Simulation summary

We ran DFT (r2SCAN) on monoclinic Bi2ScGaO6 in P21/c, No. 14 and found that its mean Bader basin volume V_Bader of Bi is 16.8 Å3, its mean Bader basin volume V_Bader of Sc is 8.1 Å3, its mean Bader basin volume V_Bader of Ga is 7.0 Å3 and its mean Bader basin volume V_Bader of O is 12.4 Å3.
When LaCo2Ge2 in P4/nmm is calculated with DFT (r2SCAN), the mean Bader basin volume V_Bader of La is 20.3 Å3, the mean Bader basin volume V_Bader of Co is 14.5 Å3 and the mean Bader basin volume V_Bader of Ge is 18.1 Å3.
When triclinic C15H9BrN6O8 in P-1, No. 2 is calculated with r2SCAN+rVV10, the mean Bader basin volume V_Bader of C is 9.7 Å3, the mean Bader basin volume V_Bader of H is 4.9 Å3, the mean Bader basin volume V_Bader of O is 15.8 Å3, the mean Bader basin volume V_Bader of N is 8.1 Å3 and the mean Bader basin volume V_Bader of Br is 40.8 Å3.
When Tl4PbCdO8 in R3m is calculated with DFT (r2SCAN), the mean Bader basin volume V_Bader of Tl is 18.9 Å3, the mean Bader basin volume V_Bader of Pb is 14.9 Å3, the mean Bader basin volume V_Bader of Cd is 19.8 Å3 and the mean Bader basin volume V_Bader of O is 14.3 Å3.
We ran DFT (r2SCAN) on Ag2CoV2Se6 in C2/m and found that its mean Bader basin volume V_Bader of Ag is 27.6 Å3, its mean Bader basin volume V_Bader of Co is 10.4 Å3, its mean Bader basin volume V_Bader of V is 10.1 Å3 and its mean Bader basin volume V_Bader of Se is 26.5 Å3.
When monoclinic Ca2BiRhO6 in P21/c, No. 14 is calculated with DFT (r2SCAN), the mean Bader basin volume V_Bader of Ca is 11.4 Å3, the mean Bader basin volume V_Bader of Bi is 13.1 Å3, the mean Bader basin volume V_Bader of Rh is 11.7 Å3 and the mean Bader basin volume V_Bader of O is 12.9 Å3.
When CaPtAl2Si in I4mm is calculated with DFT (r2SCAN), the mean Bader basin volume V_Bader of Ca is 13.3 Å3, the mean Bader basin volume V_Bader of Pt is 34.9 Å3, the mean Bader basin volume V_Bader of Al is 7.8 Å3 and the mean Bader basin volume V_Bader of Si is 28.6 Å3.
We ran DFT (r2SCAN) on orthorhombic Ba3Pd3Zn in Cmcm, No. 63 and found that its mean Bader basin volume V_Bader of Ba is 29.0 Å3, its mean Bader basin volume V_Bader of Pd is 28.8 Å3 and its mean Bader basin volume V_Bader of Zn is 21.8 Å3.
We ran r2SCAN+rVV10 on monoclinic AuTeBr in P21/c, No. 14 and found that its mean Bader basin volume V_Bader of Au is 23.0 Å3, its mean Bader basin volume V_Bader of Te is 30.5 Å3 and its mean Bader basin volume V_Bader of Br is 33.1 Å3.
We ran DFT (r2SCAN) on Li4InTaO6 in C2 and found that its mean Bader basin volume V_Bader of Li is 3.1 Å3, its mean Bader basin volume V_Bader of In is 11.1 Å3, its mean Bader basin volume V_Bader of Ta is 8.8 Å3 and its mean Bader basin volume V_Bader of O is 14.5 Å3.
When triclinic Zn2GaF8 in P-1, No. 2 is calculated with r2SCAN+rVV10, the mean Bader basin volume V_Bader of Zn is 8.0 Å3, the mean Bader basin volume V_Bader of Ga is 6.7 Å3 and the mean Bader basin volume V_Bader of F is 13.2 Å3.
We ran r2SCAN+rVV10 on monoclinic RuSiON5H12F7 in Pc, No. 7 and found that its mean Bader basin volume V_Bader of Ru is 11.6 Å3, its mean Bader basin volume V_Bader of Si is 2.3 Å3, its mean Bader basin volume V_Bader of O is 14.2 Å3, its mean Bader basin volume V_Bader of N is 13.3 Å3, its mean Bader basin volume V_Bader of H is 2.8 Å3 and its mean Bader basin volume V_Bader of F is 14.6 Å3.
We ran r2SCAN+rVV10 on monoclinic Rb2KTlI4 in P2/m, No. 10 and found that its mean Bader basin volume V_Bader of Rb is 30.4 Å3, its mean Bader basin volume V_Bader of K is 23.1 Å3, its mean Bader basin volume V_Bader of Tl is 34.7 Å3 and its mean Bader basin volume V_Bader of I is 60.7 Å3.
When monoclinic CaY3Ir in P21/m, No. 11 is calculated with DFT (r2SCAN), the mean Bader basin volume V_Bader of Ca is 20.8 Å3, the mean Bader basin volume V_Bader of Y is 30.3 Å3 and the mean Bader basin volume V_Bader of Ir is 41.0 Å3.
We ran DFT (r2SCAN) on orthorhombic Sr5Ca4Mg2 in Pbam, No. 55 and found that its mean Bader basin volume V_Bader of Sr is 32.4 Å3, its mean Bader basin volume V_Bader of Ca is 51.5 Å3 and its mean Bader basin volume V_Bader of Mg is 65.1 Å3.
We ran DFT (r2SCAN) on rhombohedral HgZnS2 in R3m, No. 160 and found that its mean Bader basin volume V_Bader of Hg is 24.0 Å3, its mean Bader basin volume V_Bader of Zn is 13.9 Å3 and its mean Bader basin volume V_Bader of S is 26.2 Å3.
We ran DFT (r2SCAN) on cubic CaPd4In in F-43m, No. 216 and found that its mean Bader basin volume V_Bader of Ca is 12.8 Å3, its mean Bader basin volume V_Bader of Pd is 18.7 Å3 and its mean Bader basin volume V_Bader of In is 20.5 Å3.
We ran r2SCAN+rVV10 on orthorhombic Na2Ga2GeSe6 in Fdd2, No. 43 and found that its mean Bader basin volume V_Bader of Na is 10.9 Å3, its mean Bader basin volume V_Bader of Ga is 14.2 Å3, its mean Bader basin volume V_Bader of Ge is 15.3 Å3 and its mean Bader basin volume V_Bader of Se is 37.7 Å3.
We ran DFT (r2SCAN) on tetragonal RhPdZnSn in I-4m2, No. 119 and found that its mean Bader basin volume V_Bader of Rh is 17.5 Å3, its mean Bader basin volume V_Bader of Pd is 16.8 Å3, its mean Bader basin volume V_Bader of Zn is 11.6 Å3 and its mean Bader basin volume V_Bader of Sn is 15.8 Å3.
We ran DFT (r2SCAN) on monoclinic RhPt6Cu in C2/m, No. 12 and found that its mean Bader basin volume V_Bader of Rh is 13.4 Å3, its mean Bader basin volume V_Bader of Pt is 15.7 Å3 and its mean Bader basin volume V_Bader of Cu is 10.0 Å3.
We ran r2SCAN+rVV10 on monoclinic KNa3Au2Sb2 in Pm, No. 6 and found that its mean Bader basin volume V_Bader of K is 20.8 Å3, its mean Bader basin volume V_Bader of Na is 11.1 Å3, its mean Bader basin volume V_Bader of Au is 34.0 Å3 and its mean Bader basin volume V_Bader of Sb is 47.7 Å3.
When LiIn2NpCl6 in C2/m is calculated with r2SCAN+U, the mean Bader basin volume V_Bader of Li is 3.8 Å3, the mean Bader basin volume V_Bader of In is 32.4 Å3, the mean Bader basin volume V_Bader of Np is 20.7 Å3 and the mean Bader basin volume V_Bader of Cl is 32.2 Å3.
When Rh2GaAl in P4/mmm is calculated with DFT (r2SCAN), the mean Bader basin volume V_Bader of Rh is 18.7 Å3, the mean Bader basin volume V_Bader of Ga is 10.8 Å3 and the mean Bader basin volume V_Bader of Al is 5.2 Å3.
We ran DFT (r2SCAN) on Fe4ZnAl5 in Pmmm and found that its mean Bader basin volume V_Bader of Fe is 18.0 Å3, its mean Bader basin volume V_Bader of Zn is 16.3 Å3 and its mean Bader basin volume V_Bader of Al is 8.2 Å3.
When NH4AgCl3 in P-4m2 is calculated with DFT (r2SCAN), the mean Bader basin volume V_Bader of Ag is 15.5 Å3, the mean Bader basin volume V_Bader of N is 15.8 Å3, the mean Bader basin volume V_Bader of H is 3.2 Å3 and the mean Bader basin volume V_Bader of Cl is 28.8 Å3.
We ran DFT (r2SCAN) on UIn3 in Pm-3m and found that its mean Bader basin volume V_Bader of U is 24.0 Å3 and its mean Bader basin volume V_Bader of In is 25.1 Å3.
We ran DFT (r2SCAN) on monoclinic Li2UGeSe4 in P2/m, No. 10 and found that its mean Bader basin volume V_Bader of Li is 4.1 Å3, its mean Bader basin volume V_Bader of U is 20.6 Å3, its mean Bader basin volume V_Bader of Ge is 18.1 Å3 and its mean Bader basin volume V_Bader of Se is 34.1 Å3.
When tetragonal MoCoZn2 in P4mm, No. 99 is calculated with DFT (r2SCAN), the mean Bader basin volume V_Bader of Mo is 14.9 Å3, the mean Bader basin volume V_Bader of Co is 12.1 Å3 and the mean Bader basin volume V_Bader of Zn is 13.1 Å3.
We ran DFT (r2SCAN) on K3Hg4 in Immm and found that its mean Bader basin volume V_Bader of K is 25.2 Å3 and its mean Bader basin volume V_Bader of Hg is 45.0 Å3.
When orthorhombic PtSnTe in Pca21, No. 29 is calculated with DFT (r2SCAN), the mean Bader basin volume V_Bader of Pt is 23.2 Å3, the mean Bader basin volume V_Bader of Sn is 20.3 Å3 and the mean Bader basin volume V_Bader of Te is 26.6 Å3.
When orthorhombic Mg6PtAg5 in Cmmm, No. 65 is calculated with DFT (r2SCAN), the mean Bader basin volume V_Bader of Mg is 6.0 Å3, the mean Bader basin volume V_Bader of Pt is 33.8 Å3 and the mean Bader basin volume V_Bader of Ag is 28.1 Å3.
When rhombohedral Ba3Rh7B2 in R-3m, No. 166 is calculated with DFT (r2SCAN), the mean Bader basin volume V_Bader of Ba is 21.7 Å3, the mean Bader basin volume V_Bader of Rh is 18.5 Å3 and the mean Bader basin volume V_Bader of B is 7.3 Å3.